DFT results

With r2SCAN, we obtain for Au₅Pd₆Sc (space group #71) a computed band gap with SOC of 0.00 eV.
With r2SCAN, we obtain for LaZn2Sn2 (space group Cmcm) a computed band gap with SOC of 0.00 eV.
Calculations on Au₂Pd₃La (space group #191) with r2SCAN yield a computed band gap with SOC of 0.00 eV.
With HSE06, we obtain for a chemically disordered alloy of CuAl₀.₁₂₅Ga₀.₈₇₅Se₂ (space group #122) a computed band gap with SOC of 1.41 eV and a computed band-gap bowing of 0.25 eV.
Calculations on TaZr₂La₃N₆ (space group #12) with HSE06 yield a computed band gap with SOC of 0.00 eV.
With r2SCAN, we obtain for BeW₂B (space group #38) a computed band gap with SOC of 0.00 eV.
With r2SCAN, we obtain for Pt₂RuTa (space group #123) a computed band gap with SOC of 0.00 eV.
With r2SCAN, we obtain for Au3InSn2 (space group I4/mmm) a computed band gap with SOC of 0.00 eV.
With HSE06, we obtain for a chemically disordered alloy of ZnGe₀.₆₄₃Si₀.₃₅₇As₂ (space group #122) a computed band gap with SOC of 1.29 eV.
With r2SCAN, we obtain for Pd2Pt7GaSb2 (space group Cmmm) a computed band gap with SOC of 0.00 eV.
Calculations on Hf₂PaNa₃S₆ (space group #12) with r2SCAN yield a computed band gap with SOC of 0.00 eV.
Calculations on Y₆Sb₂Te₃S (space group #12) with r2SCAN+rVV10 yield a computed band gap with SOC of 0.00 eV.
Calculations on La15Cu16InO16S16 (space group I4mm) with HSE06 yield a computed band gap with SOC of 1.57 eV.
Calculations on Bi₂O₃ (space group #1) with HSE06 yield a computed band gap with SOC of 2.85 eV. As measured, Bi2O3 (α, monoclinic, P21/c) has a band gap of 2.85 eV.
Calculations on CuPtPdSb (space group #216) with HSE06 yield a computed band gap with SOC of 0.00 eV.
Calculations on Cu₆ZrHf₂ (space group #191) with r2SCAN yield a computed band gap with SOC of 0.00 eV.
With HSEsol, we obtain for BeZn₇Mg₂₄Te₃₂ (space group #215) a computed band gap with SOC of 2.48 eV, a theoretical density of 4.21 g/cm^3 and a ΔE vs. competing phases of 18 meV atom⁻¹.
Calculations on Pt₂BaAs₂ (space group #139) with HSE06 yield a computed band gap with SOC of 0.00 eV.
With r2SCAN, we obtain for PtCrV₆ (space group #38) a computed band gap with SOC of 0.00 eV.
Calculations on Ni₃Sb₂Te₂ (space group #8) with r2SCAN yield a computed band gap with SOC of 0.00 eV.
With HSE06, we obtain for Ba4Bi3SbO12 (space group C2/m) a computed band gap with SOC of 1.33 eV.
With r2SCAN, we obtain for W₅Zn₄CuBa₁₀O₃₀ (space group #12) a computed band gap with SOC of 0.89 eV.
With r2SCAN+rVV10, we obtain for Ba2Pd5Sb4 (space group Fmmm) a computed band gap with SOC of 0.00 eV.
Calculations on GaCuTe₂ (space group #122) with HSE06 yield a computed band gap with SOC of 1.21 eV. In experiments on it, the band gap is 1.23 eV (chalcopyrite).
With r2SCAN, we obtain for IrNi₄Ti (space group #12) a computed band gap with SOC of 0.00 eV.
Calculations on a random alloy of Ba0.246Ca0.754O (space group Fm-3m) with HSE06 yield a computed band gap with SOC of 4.22 eV.
Calculations on SrMgAgSn2 (space group I-4m2) with r2SCAN yield a computed band gap with SOC of 0.00 eV.
With r2SCAN+rVV10, we obtain for AuPdSr₄ (space group #15) a computed band gap with SOC of 0.00 eV.
Calculations on IrAg₂O₅ (space group #15) with HSE06 yield a computed band gap with SOC of 0.00 eV.
With r2SCAN, we obtain for Ga₂CuPtLa (space group #129) a computed band gap with SOC of 0.00 eV.
With HSE06, we obtain for Ca4ZnSn2 (space group R-3m) a computed band gap with SOC of 0.00 eV.
With HSE06, we obtain for a random alloy of Sc1.875Al0.125O3 (space group Ia-3) (remark: The cell didn't keep the structure that is given, since the atoms of one kind of site moved 0.12 Å together, so its values are those of a distorted form) a computed band gap with SOC of 5.71 eV.